Calculated properties

Compound & Symmetry & Functional & Result \\
\hline
LiScGe2O6 & #14 & r2SCAN + spin-orbit coupling & VB spin splitting 0.00 meV; linear-in-k valence-band spin-splitting parameter 0.00 eV Å; spin-splitting energy ΔE (CB) 0.00 meV; spin-splitting strength α in the conduction band 0.00 eV Å \\
Cs2NaLiTe2 & #115 & r2SCAN + spin-orbit coupling & VB spin splitting 0.00 meV; spin-splitting energy ΔE (CB) 0.00 meV \\
C15H10N4O2 & #2 & r2SCAN + spin-orbit coupling & VB spin splitting 0.00 meV; linear-in-k valence-band spin-splitting parameter 0.00 eV Å; spin-splitting energy ΔE (CB) 0.00 meV; spin-splitting strength α in the conduction band 0.00 eV Å \\
TlPaBr6 & #12 & r2SCAN + spin-orbit coupling & VB spin splitting 0.00 meV; linear-in-k valence-band spin-splitting parameter 0.00 eV Å; spin-splitting energy ΔE (CB) 0.00 meV; spin-splitting strength α in the conduction band 0.00 eV Å \\
Cs2LiLuAs2 & #72 & r2SCAN + spin-orbit coupling & VB spin splitting 0.00 meV; linear-in-k valence-band spin-splitting parameter 0.00 eV Å; spin-splitting energy ΔE (CB) 0.00 meV; spin-splitting strength α in the conduction band 0.00 eV Å \\
C10H14N2O4Se & #4 & r2SCAN + spin-orbit coupling & VB spin splitting 0.00 meV; spin-splitting energy ΔE (CB) 0.00 meV \\
LaScGeO5 & #15 & r2SCAN + spin-orbit coupling & VB spin splitting 0.00 meV; linear-in-k valence-band spin-splitting parameter 0.00 eV Å; spin-splitting energy ΔE (CB) 0.00 meV; spin-splitting strength α in the conduction band 0.00 eV Å \\
C6H8BKN4 & Cmc21 & r2SCAN + spin-orbit coupling & VB spin splitting 0.00 meV; spin-splitting energy ΔE (CB) 0.00 meV \\
KClF & #139 & r2SCAN + spin-orbit coupling & VB spin splitting 0.00 meV; linear-in-k valence-band spin-splitting parameter 0.00 eV Å; spin-splitting energy ΔE (CB) 0.00 meV; spin-splitting strength α in the conduction band 0.00 eV Å \\
Hf2ON2 & P1 & r2SCAN + spin-orbit coupling & VB spin splitting 8 meV; linear-in-k valence-band spin-splitting parameter 0.13 eV Å; spin-splitting energy ΔE (CB) 0.00 meV \\
C9H24Ga2N2 & #13 & r2SCAN + spin-orbit coupling & VB spin splitting 0.00 meV; linear-in-k valence-band spin-splitting parameter 0.00 eV Å; spin-splitting energy ΔE (CB) 0.00 meV; spin-splitting strength α in the conduction band 0.00 eV Å \\
Bi2MgTiO6 & #146 & r2SCAN + spin-orbit coupling & VB spin splitting 19 meV; spin-splitting energy ΔE (CB) 34 meV; spin-splitting strength α in the conduction band 0.28 eV Å \\
K2Ca2Si2O7 & #162 & r2SCAN + spin-orbit coupling & VB spin splitting 0.00 meV; linear-in-k valence-band spin-splitting parameter 0.00 eV Å; spin-splitting energy ΔE (CB) 0.00 meV; spin-splitting strength α in the conduction band 0.00 eV Å \\
BaY4Si5O17 & #11 & r2SCAN + spin-orbit coupling & VB spin splitting 0.00 meV; linear-in-k valence-band spin-splitting parameter 0.00 eV Å; spin-splitting energy ΔE (CB) 0.00 meV; spin-splitting strength α in the conduction band 0.00 eV Å \\
Ag2CdSiSe2S2 & #42 & r2SCAN + spin-orbit coupling & VB spin splitting 0.00 meV; linear-in-k valence-band spin-splitting parameter 0.06 eV Å; spin-splitting energy ΔE (CB) 0.00 meV; spin-splitting strength α in the conduction band 0.18 eV Å \\
C13H10ClNO & #2 & r2SCAN + spin-orbit coupling & VB spin splitting 0.00 meV; linear-in-k valence-band spin-splitting parameter 0.00 eV Å; spin-splitting energy ΔE (CB) 0.00 meV; spin-splitting strength α in the conduction band 0.00 eV Å \\
CuIrSiS4 & #74 & r2SCAN + spin-orbit coupling & VB spin splitting 0.00 meV; linear-in-k valence-band spin-splitting parameter 0.00 eV Å; spin-splitting energy ΔE (CB) 0.00 meV; spin-splitting strength α in the conduction band 0.00 eV Å \\
RbICl6 & C2/c & r2SCAN + spin-orbit coupling & VB spin splitting 0.00 meV; linear-in-k valence-band spin-splitting parameter 0.00 eV Å; spin-splitting energy ΔE (CB) 0.00 meV; spin-splitting strength α in the conduction band 0.00 eV Å \\
AgScSeS & #8 & r2SCAN + spin-orbit coupling & VB spin splitting 0.00 meV; linear-in-k valence-band spin-splitting parameter 0.13 eV Å; spin-splitting energy ΔE (CB) 0.00 meV \\
LaNb7O12 & #14 & r2SCAN + spin-orbit coupling & VB spin splitting 0.00 meV; linear-in-k valence-band spin-splitting parameter 0.00 eV Å; spin-splitting energy ΔE (CB) 0.00 meV; spin-splitting strength α in the conduction band 0.00 eV Å \\
CaAl4O7 & #31 & r2SCAN + spin-orbit coupling & VB spin splitting 0.00 meV; spin-splitting energy ΔE (CB) 0.00 meV \\
RbInSnF6 & #149 & r2SCAN + spin-orbit coupling & VB spin splitting 4 meV; spin-splitting energy ΔE (CB) 0.00 meV \\
Pb3Te2S & #71 & r2SCAN + spin-orbit coupling & VB spin splitting 0.00 meV; linear-in-k valence-band spin-splitting parameter 0.00 eV Å; spin-splitting energy ΔE (CB) 0.00 meV; spin-splitting strength α in the conduction band 0.00 eV Å \\
CaHf15O31 & #1 & r2SCAN + spin-orbit coupling & VB spin splitting 0.00 meV; linear-in-k valence-band spin-splitting parameter 0.05 eV Å; spin-splitting energy ΔE (CB) 0.00 meV; spin-splitting strength α in the conduction band 0.05 eV Å \\